{"formula": "Cu₂Cr₃TaS₈", "sg": "Pmma", "xc": "DFT (r2SCAN)", "density of electronic states at ε_F [per eV per atom]": 0.23}
{"formula": "Pd₃Cu₂Au₃", "sg": "Pmmm", "xc": "DFT (r2SCAN)", "density of electronic states at ε_F [per eV per atom]": 0.36}
{"formula": "YScCuIn", "sg": "F-43m", "xc": "DFT (r2SCAN)", "density of electronic states at ε_F [per eV per atom]": 0.61}
{"formula": "MgMnPd₆", "sg": "P4/mmm", "xc": "DFT (r2SCAN)", "density of electronic states at ε_F [per eV per atom]": 0.85}
{"formula": "SrCuAl", "sg": "P4/nmm", "xc": "DFT (r2SCAN)", "density of electronic states at ε_F [per eV per atom]": 0.61}
{"formula": "Mg₅ZrAg₄", "sg": "P4/mmm", "xc": "DFT (r2SCAN)", "density of electronic states at ε_F [per eV per atom]": 0.37}
{"formula": "Cs₂Au₂VTe₄", "sg": "C222", "xc": "r2SCAN+rVV10", "density of electronic states at ε_F [per eV per atom]": 0.30}
{"formula": "Ti4Fe5Al", "sg": "P4/mmm", "xc": "DFT (r2SCAN)", "density of electronic states at ε_F [per eV per atom]": 0.22}
{"formula": "MgMnSb", "sg": "Pnma", "xc": "DFT (r2SCAN)", "density of electronic states at ε_F [per eV per atom]": 0.46}
{"formula": "Ba₂GeSe", "sg": "Cmcm", "xc": "r2SCAN+rVV10", "density of electronic states at ε_F [per eV per atom]": 0.21}
{"formula": "Ta4Sn", "sg": "C2/m", "xc": "DFT (r2SCAN)", "density of electronic states at ε_F [per eV per atom]": 0.83}
{"formula": "Ta₄Ir₂N", "sg": "Fd3̄m", "xc": "DFT (r2SCAN)", "density of electronic states at ε_F [per eV per atom]": 0.83}
{"formula": "HfTi₅Pd₆", "sg": "Cmmm", "xc": "DFT (r2SCAN)", "density of electronic states at ε_F [per eV per atom]": 0.81}
{"formula": "Sc₄Hf₂Al₃N₃", "sg": "C2/c", "xc": "DFT (r2SCAN)", "density of electronic states at ε_F [per eV per atom]": 0.35}
{"formula": "MgPt₃Si", "sg": "Cm", "xc": "DFT (r2SCAN)", "density of electronic states at ε_F [per eV per atom]": 0.27}
{"formula": "Sc₄MgRhCu₂", "sg": "R3̄m", "xc": "DFT (r2SCAN)", "density of electronic states at ε_F [per eV per atom]": 0.72}
{"formula": "LaPdAuSn₂", "sg": "P2₁/m", "xc": "DFT (r2SCAN)", "density of electronic states at ε_F [per eV per atom]": 0.44}
{"formula": "EuAcS₂", "sg": "P4/mmm", "xc": "r2SCAN+rVV10", "density of electronic states at ε_F [per eV per atom]": 0.31}
{"formula": "CeRuAsO", "sg": "P4/nmm", "xc": "DFT (r2SCAN)", "density of electronic states at ε_F [per eV per atom]": 0.60}
{"formula": "LaMgGa", "sg": "P6̄2m", "xc": "DFT (r2SCAN)", "density of electronic states at ε_F [per eV per atom]": 0.15}
{"formula": "Sr₂YCu₄O₈", "sg": "Cmmm", "xc": "DFT (r2SCAN)", "density of electronic states at ε_F [per eV per atom]": 0.17}
{"formula": "Ca2Pd2AgAu5", "sg": "P4/mbm", "xc": "DFT (r2SCAN)", "density of electronic states at ε_F [per eV per atom]": 0.25}
{"formula": "CaPd₃O₄", "sg": "Pm3̄n", "xc": "DFT (r2SCAN)", "density of electronic states at ε_F [per eV per atom]": 0.13}
{"formula": "Ni₆Ga₅", "sg": "C2/m", "xc": "DFT (r2SCAN)", "density of electronic states at ε_F [per eV per atom]": 0.45}
{"formula": "TiNb₂S₄", "sg": "C2/m", "xc": "DFT (r2SCAN)", "density of electronic states at ε_F [per eV per atom]": 0.32}
{"formula": "BaNi₂In₃", "sg": "Cmcm", "xc": "DFT (r2SCAN)", "density of electronic states at ε_F [per eV per atom]": 0.61}
{"formula": "La₈As₃TeSe₄", "sg": "R3̄m", "xc": "r2SCAN+rVV10", "density of electronic states at ε_F [per eV per atom]": 0.37}
{"formula": "Ti4PtC2", "sg": "Cmcm", "xc": "DFT (r2SCAN)", "density of electronic states at ε_F [per eV per atom]": 0.45}
{"formula": "CoCr₃Te₈", "sg": "C2/m", "xc": "r2SCAN+rVV10", "density of electronic states at ε_F [per eV per atom]": 0.48}
{"formula": "Ba6In2O", "sg": "P21/c", "xc": "DFT (r2SCAN)", "density of electronic states at ε_F [per eV per atom]": 0.79}
{"formula": "Ca₂Pt₃Si₅", "sg": "Ibam", "xc": "DFT (r2SCAN)", "density of electronic states at ε_F [per eV per atom]": 0.27}
{"formula": "Hf₂MnCo₂Al₅", "sg": "P4/mbm", "xc": "DFT (r2SCAN)", "density of electronic states at ε_F [per eV per atom]": 0.44}